Computed values

hybrid DFT (HSE06) predicts that pyrite-type SiN$_2$ (+2.4% biaxial (001) strain at constant perpendicular cell length) has a theoretical band-gap energy of 6.5 eV.

r²SCAN+U predicts that KNa$_2$CoO$_4$ (potassium sodium cobalt oxide) (space group I$\bar{4}$2m) has an abs(C$_Q$) for Na of 4.03 MHz, a highest nuclear quadrupole resonance frequency of sodium of 2.02 MHz, an electric field gradient V$_{zz}$ at Co of 0.081 ×10²¹ V/m², a Co quadrupolar asymmetry parameter η$_Q$ of 0.00, an abs(C$_Q$) for Co of 0.822 MHz and a highest nuclear quadrupole resonance frequency of cobalt of 0.176 MHz.